First-principles data

Compound; Symmetry; Case; Theory; Remark; Result; measured
luzonite-type In0.25Ga0.75P; P-43m; In vacancy defect (VIn); r²SCAN with HSE06 band edges; further charges may be stable; "transition level above valence band (-2/-3) 1.15 eV; transition level below conduction band (-2/-3) 0.90 eV"; -
AlMgYSe4; Imma; Mg on the Al site (MgAl); r²SCAN+rVV10 with HSE06 band edges; -; "transition level above valence band (0/-1) 0.05 eV; transition level below conduction band (0/-1) 1.34 eV"; -
ZrO2; Pca21; Gd on Zr's site; HSE06; 4f levels left out; "transition level above valence band (+1/-1) 0.81 eV; transition level below conduction band (+1/-1) 4.70 eV"; -
cubic yttrium(III) oxide; -; Sn atom occupying an Y lattice site (SnY), site 8a: 0 0 0; r²SCAN with HSE06 band edges; -; "transition level above valence band (+1/-1) 4.01 eV; transition level below conduction band (+1/-1) 1.64 eV; transition level below conduction band (-1/-2) 0.31 eV; transition level above valence band (-2/-3) 5.46 eV; transition level below conduction band (-2/-3) 0.19 eV"; -
C17H16N2; P-1; Si atom occupying a N lattice site (SiN), Wyckoff position 2i (0.17, 0.87, 0.19); r²SCAN+rVV10 with HSE06 band edges; -; "transition level above valence band (+1/0) 0.54 eV; transition level below conduction band (+1/0) 3.04 eV; transition level above valence band (0/-1) 2.35 eV; transition level below conduction band (0/-1) 1.23 eV"; -
Ag2Al2TeS3; C2; S vacancy, site 4c at 0.25 0.29 0.7; HSE06; -; "transition level above valence band (+2/0) 0.91 eV; transition level below conduction band (+2/0) 1.69 eV; transition level above valence band (0/-1) 2.28 eV; transition level below conduction band (0/-1) 0.32 eV"; -
spinel magnesium thioindate; -; Co atom occupying a Mg lattice site (CoMg); r²SCAN with HSE06 band edges; -; "transition level above valence band (+2/+1) 0.39 eV; transition level below conduction band (+2/+1) 2.36 eV; transition level above valence band (+1/0) 0.63 eV; transition level below conduction band (+1/0) 2.12 eV; transition level above valence band (0/-1) 2.42 eV; transition level below conduction band (0/-1) 0.33 eV"; -
Sn2As2Te5; P-3m1; As vacancy defect (VAs); r²SCAN+rVV10 with HSE06 band edges; Its formation energy is below zero at every Fermi level, so either the crystal takes up this defect in bulk, or a competing phase that would limit it isn't listed; "transition level above valence band (0/-1) 0.00 eV; transition level below conduction band (0/-1) 0.29 eV; transition level above valence band (-1/-2) 0.00 eV; transition level below conduction band (-1/-2) 0.29 eV; transition level above valence band (-2/-3) 0.01 eV; transition level below conduction band (-2/-3) 0.28 eV"; -
thorium nitride bromide (ThNBr); P4/nmm; Th vacancy defect (VTh); HSE06; -; "transition level above valence band (+2/+1) 1.56 eV; transition level below conduction band (+2/+1) 2.07 eV; transition level above valence band (+1/-4) 1.75 eV; transition level below conduction band (+1/-4) 1.88 eV"; -
InBi2AgS5; Cmc2_1; In on the Bi site (InBi), site 4a: 0 0.35 0.28; DD-RSH-CAM; further charges may be stable; "transition level above valence band (0/-1) 1.19 eV; transition level below conduction band (0/-1) 0.85 eV; transition level above valence band (-1/-2) 1.29 eV; transition level below conduction band (-1/-2) 0.75 eV"; -
CdAg2SiTe4; I-42m; In atom occupying a Cd lattice site (InCd); r²SCAN+rVV10 with HSE06 band edges; -; "transition level above valence band (+1/0) 0.99 eV; transition level below conduction band (+1/0) 0.12 eV; transition level above valence band (0/-1) 1.08 eV; transition level below conduction band (0/-1) 0.03 eV"; -
wurtzite ZnO; P63mc; In on Zn's site next to a vacancy of O; r2SCAN; -; transition level above valence band (+3/+1) -0.19 eV; -
Cd2SeS; P-4m2; N on S's site; r²SCAN+rVV10 with HSE06 band edges; -; "transition level above valence band (0/-1) 0.48 eV; transition level below conduction band (0/-1) 1.28 eV"; -
alpha-Ga4GeO8; -; Mg atom occupying a Ga lattice site (MgGa), Wyckoff position 4i (0.24, 0, 0.64); r²SCAN with HSE06 band edges; further charges may be stable; "transition level above valence band (0/-1) 1.41 eV; transition level below conduction band (0/-1) 2.84 eV"; -
hexagonal La2O3; P-3m1; Si on La's site next to interstitial O; PBE0; the host may rearrange around Si_La–O_i(-3); transition level above valence band (-1/-3) 5.29 eV; -
Bi2BaO4; C2/m; Sn atom occupying a Bi lattice site (SnBi), Wyckoff position 4i (0.43, 0, 0.74); HSE06; -; "transition level above valence band (+1/-1) 2.21 eV; transition level below conduction band (+1/-1) 1.51 eV"; -
cubic trimagnesium diphosphide; -; P self-interstitial (P_i); r²SCAN with HSE06 band edges; further charges may be stable; "transition level above valence band (+3/0) 0.73 eV; transition level below conduction band (+3/0) 1.51 eV; transition level above valence band (0/-1) 1.54 eV; transition level below conduction band (0/-1) 0.70 eV"; -
HfO2; Pca21; Al on Hf's site next to Zr on Hf's site; HSE06; the host may rearrange around Al_Hf–Zr_Hf(+2); "transition level above valence band (+2/+1) 0.36 eV; transition level below conduction band (+2/+1) 5.72 eV"; -
amorphous InGaZnO (atomic ratio In:Ga:Zn:O = 14.3:14.3:14.3:57.1); -; electrons trapped by the film itself, mean across sites; HSE06; "this method failed its lab check; a learned potential made the glass; only 1 of 6 sites gave a value"; "transition level above valence band (0/-1) 3.33 eV; transition level below conduction band (0/-1) -0.56 eV; transition level above valence band (-1/-2) 3.14 eV; transition level below conduction band (-1/-2) -0.37 eV; transition level above valence band (0/-2) 3.23 eV; transition level below conduction band (0/-2) -0.46 eV"; -
amorphous Si3N4; -; P atom occupying a Si site (PSi), mean across sites; HSE06; "this method failed its lab check in oxides; a learned potential made the glass"; "transition level above valence band (0/-1) 2.69 eV; transition level below conduction band (0/-1) 1.52 eV; transition level above valence band (+1/-1) 2.70 eV; transition level below conduction band (+1/-1) 1.51 eV"; -
In7AlAs8; F-43m; As on Al's site; r²SCAN+rVV10 with HSE06 band edges; further charges may be stable; "transition level above valence band (+2/+1) 0.07 eV; transition level below conduction band (+2/+1) 0.62 eV; transition level above valence band (+1/0) 0.39 eV; transition level below conduction band (+1/0) 0.30 eV"; -
hexagonal-diamond germanium; P6_3/mmc; substitutional As dopant (AsGe); r²SCAN with HSE06 band edges; further charges may be stable; "transition level above valence band (+1/0) 0.38 eV; transition level below conduction band (+1/0) 0.01 eV"; "Ge (Fd-3m): defect level below the conduction band = 0.01 eV (for As, donor); Ge (diamond, Fd-3m): defect level below the conduction band = 0.013 eV (for As, donor)"
wurtzite AlN; P63mc; Ge on Al's site next to a vacancy of N; HSE06; a lower state of Ge_Al–v_N(-3) may be missing; "transition level above valence band (-2/-3) 4.81 eV; transition level below conduction band (-2/-3) 0.79 eV"; -
BiGaTe; Cm; Bi vacancy, site 2a at 0 0 0; HSE06; -; "transition level above valence band (+1/0) 0.18 eV; transition level below conduction band (+1/0) 1.32 eV; transition level above valence band (0/-1) 0.95 eV; transition level below conduction band (0/-1) 0.54 eV"; -
U3CdNa4N8; R-3m; Li atom occupying a Cd lattice site (LiCd); r²SCAN with HSE06 band edges; -; "transition level above valence band (0/-1) 0.04 eV; transition level below conduction band (0/-1) 2.23 eV"; -
PtLa2BaO5; P4/mbm; O vacancy defect (VO), on the 2b lattice site at 0, 0, 0.5; HSE06; further charges may be stable; "transition level above valence band (+2/0) 1.66 eV; transition level below conduction band (+2/0) 2.01 eV"; -
alpha-AgI3O8; -; Sm-for-Ag substitution, Wyckoff 2b, (x, y, z) = (0.5, 0, 0.03); HSE06; "further charges may be stable; 4f levels left out"; "transition level above valence band (+2/0) 1.95 eV; transition level below conduction band (+2/0) 1.77 eV"; -
beta-germanium(IV) selenide; -; Ga atom occupying a Ge lattice site (GaGe), on the 4e position, fractional coordinates 0.33, 0.69, 0.23; HSE06; -; "transition level above valence band (+1/-1) 0.57 eV; transition level below conduction band (+1/-1) 1.95 eV"; -
Na2RbBO3; Pmmn; B self-interstitial (B_i); r²SCAN with HSE06 band edges; further charges may be stable; transition level above valence band (0/-1) 4.69 eV; -
AlBa3F9; Pnma; Si atom occupying an Al lattice site (SiAl); r²SCAN with HSE06 band edges; -; "transition level above valence band (+1/-1) 7.02 eV; transition level below conduction band (+1/-1) 1.93 eV; transition level above valence band (-1/-3) 7.25 eV; transition level below conduction band (-1/-3) 1.70 eV"; -
xenotime terbium orthophosphate; -; Tb self-interstitial (Tb_i); HSE06; 4f levels left out; "transition level above valence band (+3/+1) 4.04 eV; transition level below conduction band (+3/+1) 3.84 eV; transition level above valence band (+1/-1) 5.34 eV; transition level below conduction band (+1/-1) 2.54 eV; transition level above valence band (-1/-3) 6.36 eV"; -
ordered CuIn0.5Al0.5S2; I-42m; Mg atom occupying a Cu lattice site (MgCu); r²SCAN with HSE06 band edges; -; "transition level above valence band (+1/0) 1.73 eV; transition level below conduction band (+1/0) 0.03 eV"; -